Simulation summary

Crystal; Symmetry; Case; Functional; Remark; Result
Ag5SbS4; Cmc21; holes; r²SCAN + SOC; The undoped crystal's own electrons and holes change the coefficient by 10 μV/K or more up to 10¹⁸ per cm³ at 900 K, and the second set's often at heavier doping and lower temperature too. Those values hang on the gap, and on giving electrons and holes the same relaxation time. r2SCAN usually makes a gap too narrow. HSE06 gives these bands a gap of 1.54 eV; "highest power factor over relaxation time (300 K) 12 ×10¹⁰ W/(m K² s); highest power factor over relaxation time (600 K) 23 ×10¹⁰ W/(m K² s); highest power factor over relaxation time (900 K) 30 ×10¹⁰ W/(m K² s)"
PrAlH₆; R3̄m, no. 166; n-type carriers; HSE; -; highest power factor over relaxation time (with a coefficient of at least 100 microvolt per K, 300 K) 13 ×10¹⁰ W/(m K² s)
ordered AlSb₀.₅P₀.₅; P4̄m2, no. 115; hole carriers; r²SCAN + SOC; The undoped crystal's own electrons and holes change the coefficient by 10 μV/K or more up to 10¹⁸ per cm³ at 900 K, and the second set's often at heavier doping and lower temperature too. Those values hang on the gap, and on giving electrons and holes the same relaxation time. r2SCAN usually makes a gap too narrow. HSE06 gives these bands a gap of 1.05 eV; "highest power factor over relaxation time (300 K) 15 ×10¹⁰ W/(m K² s); highest power factor over relaxation time (600 K) 52 ×10¹⁰ W/(m K² s); highest power factor over relaxation time (900 K) 92 ×10¹⁰ W/(m K² s)"
ordered Sr₀.₇₅Ca₀.₂₅HfO₃; Pm, no. 6; n-type carriers; HSE06 + SOC; -; "highest power factor over relaxation time (with a coefficient of at least 100 microvolt per K, 300 K) 5.7 ×10¹⁰ W/(m K² s); highest power factor over relaxation time (with a coefficient of at least 100 microvolt per K, 600 K) 27 ×10¹⁰ W/(m K² s)"
Na₃RhH₆; Pnma, no. 62; n-type carriers; r²SCAN + SOC; -; "highest power factor over relaxation time (300 K) 7.2 ×10¹⁰ W/(m K² s); highest power factor over relaxation time (600 K) 20 ×10¹⁰ W/(m K² s); highest power factor over relaxation time (900 K) 32 ×10¹⁰ W/(m K² s)"
tetragonal SiS₂; -; hole carriers; HSE06 + SOC; -; "highest power factor over relaxation time (300 K) 17 ×10¹⁰ W/(m K² s); highest power factor over relaxation time (600 K) 42 ×10¹⁰ W/(m K² s); highest power factor over relaxation time (900 K) 53 ×10¹⁰ W/(m K² s)"
PtSnSe; Pca2₁, no. 29; n-type carriers; HSE06 + SOC; -; highest power factor over relaxation time (with a coefficient of at least 100 microvolt per K, 300 K) 8.1 ×10¹⁰ W/(m K² s)
Cu₂ZnSiSe₂S₂; C2, no. 5; hole carriers; r²SCAN + SOC; -; "highest power factor over relaxation time (300 K) 18 ×10¹⁰ W/(m K² s); highest power factor over relaxation time (600 K) 47 ×10¹⁰ W/(m K² s); highest power factor over relaxation time (900 K) 66 ×10¹⁰ W/(m K² s)"
InP₄N₇; Pmn2₁, no. 31; hole carriers; HSE06 + SOC; -; "highest power factor over relaxation time (300 K) 13 ×10¹⁰ W/(m K² s); highest power factor over relaxation time (600 K) 27 ×10¹⁰ W/(m K² s); highest power factor over relaxation time (900 K) 34 ×10¹⁰ W/(m K² s)"
Sr₂MgWO₆; I4/m, no. 87; n-type carriers; r²SCAN + SOC; -; "highest power factor over relaxation time (300 K) 25 ×10¹⁰ W/(m K² s); highest power factor over relaxation time (600 K) 47 ×10¹⁰ W/(m K² s); highest power factor over relaxation time (900 K) 53 ×10¹⁰ W/(m K² s)"
SiTe₂; I4̄2d, no. 122; n-type carriers; r²SCAN + SOC; The undoped crystal's own electrons and holes change the coefficient by 10 μV/K or more up to 10¹⁸ per cm³ at 900 K, and the second set's often at heavier doping and lower temperature too. Those values hang on the gap, and on giving electrons and holes the same relaxation time. r2SCAN usually makes a gap too narrow. HSE06 gives these bands a gap of 1.35 eV; "highest power factor over relaxation time (300 K) 5.8 ×10¹⁰ W/(m K² s); highest power factor over relaxation time (600 K) 16 ×10¹⁰ W/(m K² s); highest power factor over relaxation time (900 K) 27 ×10¹⁰ W/(m K² s)"
K₂LiAlP₂; Ibam, no. 72; hole carriers; r²SCAN + SOC; -; "highest power factor over relaxation time (300 K) 8.9 ×10¹⁰ W/(m K² s); highest power factor over relaxation time (600 K) 19 ×10¹⁰ W/(m K² s); highest power factor over relaxation time (900 K) 28 ×10¹⁰ W/(m K² s)"
GaGeSe; R3̄m, no. 166; hole carriers; HSE06 + SOC; -; highest power factor over relaxation time (with a coefficient of at least 100 microvolt per K, 600 K) 16 ×10¹⁰ W/(m K² s)
SbSe2; C2/m; holes; r²SCAN + SOC; The undoped crystal's own electrons and holes change the coefficient by 10 μV/K or more up to 10¹⁹ per cm³ at 900 K, and the second set's often at heavier doping and lower temperature too. Those values hang on the gap, and on giving electrons and holes the same relaxation time. r2SCAN usually makes a gap too narrow. HSE06 gives these bands a gap of 1.14 eV; "highest power factor over relaxation time (300 K) 35 ×10¹⁰ W/(m K² s); highest power factor over relaxation time (600 K) 62 ×10¹⁰ W/(m K² s); highest power factor over relaxation time (900 K) 82 ×10¹⁰ W/(m K² s)"
PbZrO3; P21/c; holes; r²SCAN + SOC; -; "highest power factor over relaxation time (300 K) 18 ×10¹⁰ W/(m K² s); highest power factor over relaxation time (600 K) 20 ×10¹⁰ W/(m K² s); highest power factor over relaxation time (900 K) 19 ×10¹⁰ W/(m K² s)"
ordered ZnSn₀.₅Si₀.₅P₂; I4̄, no. 82; hole carriers; r²SCAN + SOC; -; "highest power factor over relaxation time (300 K) 19 ×10¹⁰ W/(m K² s); highest power factor over relaxation time (600 K) 51 ×10¹⁰ W/(m K² s); highest power factor over relaxation time (900 K) 86 ×10¹⁰ W/(m K² s)"
CaGa₂As₂O₇; R32, no. 155; hole carriers; HSE06 + SOC; -; "highest power factor over relaxation time (300 K) 20 ×10¹⁰ W/(m K² s); highest power factor over relaxation time (600 K) 25 ×10¹⁰ W/(m K² s); highest power factor over relaxation time (900 K) 26 ×10¹⁰ W/(m K² s)"
SmIrSi₃; I4mm, no. 107; n-type carriers; r²SCAN + SOC; The undoped crystal's own electrons and holes change the coefficient by 10 μV/K or more up to 10²¹ per cm³ at 300 K, up to 10²¹ at 600 K and up to 10²¹ at 900 K, and the second set's often at heavier doping and lower temperature too. Those values, of which some even have their sign reversed, hang on the overlap, and on giving electrons and holes the same relaxation time. In the DFT code and without spin-orbit coupling, HSE06 gives these bands no gap; highest power factor over relaxation time (300 K) 0.00020 ×10¹⁰ W/(m K² s)
CaGa₂As₂; P6₃/mmc, no. 194; n-type carriers; HSE06 + SOC; -; "highest power factor over relaxation time (300 K) 21 ×10¹⁰ W/(m K² s); highest power factor over relaxation time (600 K) 58 ×10¹⁰ W/(m K² s); highest power factor over relaxation time (900 K) 100 ×10¹⁰ W/(m K² s)"
rock salt RbI; -; n-type carriers; r²SCAN + SOC; -; "highest power factor over relaxation time (300 K) 2.4 ×10¹⁰ W/(m K² s); highest power factor over relaxation time (600 K) 6.6 ×10¹⁰ W/(m K² s); highest power factor over relaxation time (900 K) 14 ×10¹⁰ W/(m K² s)"
NZP-type CaZr₄(PO₄)₆; -; hole carriers; HSE06 + SOC; The holes are so heavy that they may hop rather than move in bands, which the calculation assumes; "highest power factor over relaxation time (300 K) 3.5 ×10¹⁰ W/(m K² s); highest power factor over relaxation time (600 K) 4.0 ×10¹⁰ W/(m K² s); highest power factor over relaxation time (900 K) 4.2 ×10¹⁰ W/(m K² s)"
BaLaAlO₄; P2₁2₁2₁, no. 19; hole carriers; r²SCAN + SOC; -; "highest power factor over relaxation time (300 K) 15 ×10¹⁰ W/(m K² s); highest power factor over relaxation time (600 K) 21 ×10¹⁰ W/(m K² s); highest power factor over relaxation time (900 K) 22 ×10¹⁰ W/(m K² s)"
Ba2CaIn2As4; C2/m; holes; HSE06 + SOC; -; "highest power factor over relaxation time (300 K) 15 ×10¹⁰ W/(m K² s); highest power factor over relaxation time (600 K) 30 ×10¹⁰ W/(m K² s); highest power factor over relaxation time (900 K) 44 ×10¹⁰ W/(m K² s)"
ordered AgAlSe₁.₅S₀.₅; C2, no. 5; hole carriers; r²SCAN + SOC; -; "highest power factor over relaxation time (300 K) 22 ×10¹⁰ W/(m K² s); highest power factor over relaxation time (600 K) 34 ×10¹⁰ W/(m K² s); highest power factor over relaxation time (900 K) 37 ×10¹⁰ W/(m K² s)"
Ba₄As₂S; I4̄2d, no. 122; n-type carriers; HSE06 + SOC; -; "highest power factor over relaxation time (300 K) 6.2 ×10¹⁰ W/(m K² s); highest power factor over relaxation time (600 K) 17 ×10¹⁰ W/(m K² s); highest power factor over relaxation time (900 K) 26 ×10¹⁰ W/(m K² s)"
LaAgTeS; R3̄m, no. 166; hole carriers; r²SCAN + SOC; -; highest power factor over relaxation time (with a coefficient of at least 100 microvolt per K, 600 K) 9.9 ×10¹⁰ W/(m K² s)
TbBi; Fm-3m; holes; r²SCAN + SOC; The undoped crystal's own electrons and holes change the coefficient by 10 μV/K or more up to 10²¹ per cm³ at 300 K, up to 10²¹ at 600 K and up to 10²¹ at 900 K, and the second set's often at heavier doping and lower temperature too. Those values, of which some even have their sign reversed, hang on the overlap, and on giving electrons and holes the same relaxation time. r2SCAN can close a real gap. In the DFT code and without spin-orbit coupling, HSE06 gives these bands no gap; "highest power factor over relaxation time (600 K) 0.0099 ×10¹⁰ W/(m K² s); highest power factor over relaxation time (900 K) 0.16 ×10¹⁰ W/(m K² s)"
Ca2V2O7; P-1; holes; HSE06 + SOC; The holes are so heavy that they may hop rather than move in bands, which the calculation assumes; "highest power factor over relaxation time (300 K) 5.2 ×10¹⁰ W/(m K² s); highest power factor over relaxation time (600 K) 6.7 ×10¹⁰ W/(m K² s); highest power factor over relaxation time (900 K) 7.6 ×10¹⁰ W/(m K² s)"
SrMgSn; Pnma, no. 62; n-type carriers; HSE06 + SOC; -; "highest power factor over relaxation time (300 K) 11 ×10¹⁰ W/(m K² s); highest power factor over relaxation time (600 K) 33 ×10¹⁰ W/(m K² s); highest power factor over relaxation time (900 K) 57 ×10¹⁰ W/(m K² s)"
Li₂HfO₃; C2/c, no. 15; hole carriers; HSE06 + SOC; -; "highest power factor over relaxation time (300 K) 16 ×10¹⁰ W/(m K² s); highest power factor over relaxation time (600 K) 37 ×10¹⁰ W/(m K² s); highest power factor over relaxation time (900 K) 47 ×10¹⁰ W/(m K² s)"
ZrGeO₄; I4₁/a, no. 88; hole carriers; HSE06 + SOC; -; "highest power factor over relaxation time (300 K) 25 ×10¹⁰ W/(m K² s); highest power factor over relaxation time (600 K) 41 ×10¹⁰ W/(m K² s); highest power factor over relaxation time (900 K) 47 ×10¹⁰ W/(m K² s)"
KBe₂B₃O₇; C2/c, no. 15; n-type carriers; HSE06 + SOC; -; "highest power factor over relaxation time (300 K) 3.3 ×10¹⁰ W/(m K² s); highest power factor over relaxation time (600 K) 9.0 ×10¹⁰ W/(m K² s); highest power factor over relaxation time (900 K) 16 ×10¹⁰ W/(m K² s)"